DFT results

Task: estimate the DFT-r2SCAN result for CuPdGe (space group C2/m, #12).
Answer: absolute value of the nuclear quadrupole coupling constant of copper 6.99 MHz, position of the highest-frequency peak in the copper NQR spectrum 3.65 MHz, V_zz at the Ge nucleus 7.33 ×10²¹ V/m², EFG asymmetry parameter η at the Ge site 0.69, absolute value of the nuclear quadrupole coupling constant of germanium 34.7 MHz and position of the highest-frequency peak in the germanium NQR spectrum 5.56 MHz

Q: What does DFT-r2SCAN give for trimagnesium dinitride (space group R-3c, #167)?
A: The absolute value of the nuclear quadrupole coupling constant of nitrogen is 0.220 MHz and the position of the highest-frequency peak in the nitrogen NQR spectrum is 0.165 MHz.

Task: estimate the DFT-r2SCAN result for AlMgBaGe2 (space group I-4m2, #119).
Answer: absolute value of the nuclear quadrupole coupling constant of magnesium 0.346 MHz, position of the highest-frequency peak in the magnesium NQR spectrum 0.104 MHz, V_zz at the Al nucleus 0.64 ×10²¹ V/m², EFG asymmetry parameter η at the Al site 0.00, absolute value of the nuclear quadrupole coupling constant of aluminum 2.26 MHz and position of the highest-frequency peak in the aluminum NQR spectrum 0.678 MHz

Task: estimate the DFT-r2SCAN result for TaZn2LaBa2O8 (space group P4/mmm, #123).
Answer: absolute value of the nuclear quadrupole coupling constant of lanthanum 23.3 MHz, position of the highest-frequency peak in the lanthanum NQR spectrum 4.98 MHz, V_zz at the Zn nucleus 9.08 ×10²¹ V/m², EFG asymmetry parameter η at the Zn site 0.00, absolute value of the nuclear quadrupole coupling constant of zinc 26.8 MHz and position of the highest-frequency peak in the zinc NQR spectrum 8.04 MHz

Q: What does r²SCAN+rVV10 give for C14H20N2O2 (space group P21/c)?
A: The absolute value of the nuclear quadrupole coupling constant of nitrogen is 5.34 MHz and the position of the highest-frequency peak in the nitrogen NQR spectrum is 4.07 MHz.

Task: estimate the r²SCAN+rVV10 result for MnCoFr2S4 (space group Fddd, #70).
Answer: absolute value of the nuclear quadrupole coupling constant of sulfur 8.73 MHz and position of the highest-frequency peak in the sulfur NQR spectrum 4.66 MHz

Task: estimate the r²SCAN+rVV10 result for SnRbBr2Cl (space group I4/mcm, #140).
Answer: absolute value of the nuclear quadrupole coupling constant of chlorine 20.1 MHz and position of the highest-frequency peak in the chlorine NQR spectrum 10.1 MHz

Task: estimate the DFT-r2SCAN result for Nb2TaSe4 (space group C2/m, #12).
Answer: absolute value of the nuclear quadrupole coupling constant of niobium 10.8 MHz and position of the highest-frequency peak in the niobium NQR spectrum 1.69 MHz